Simulation summary

compound & space group & theory & remark & magnetic moment [μB per formula unit] \\
\hline
cubic TlPaO3 & Pm-3m, no. 221 & DFT-r2SCAN & - & 0.00 \\
monoclinic SrLaGaSnO6 & Pc, no. 7 & DFT-r2SCAN & - & 0.00 \\
rhombohedral beryllium diboride & R-3m, no. 166 & DFT-PBE & - & 0.00 \\
tetragonal CsCoFeO4 & I-4, no. 82 & r2SCAN+rVV10 & - & 0.00 \\
tetragonal Ti3VO8 & P-4m2, no. 115 & DFT-PBEsol & another spin order may be lower & 0.97 \\
hexagonal Gd2NiP2 & P6_3/mmc, no. 194 & DFT-r2SCAN & the magnetic order is undecided & 14.22 \\
orthorhombic LiMnRhO4 & Imma, no. 74 & DFT-r2SCAN & other calculations of this phase find no net moment & 3.00 \\
monoclinic Cd2ZnTe3 & Cc, no. 9 & DFT-HSE06 & - & 0.00 \\
tetragonal CsBaCl3 & P4/mbm, no. 127 & r2SCAN+rVV10 & - & 0.00 \\
tetragonal HfNbTi2O8 & P422, no. 89 & DFT-PBE & another spin order may be lower & 1.00 \\
Ca3Ti3Cu4 & Imma & DFT-r2SCAN & - & 0.00 \\
cubic MgPt2Cu & Fm-3m, no. 225 & DFT-PBE & - & 0.00 \\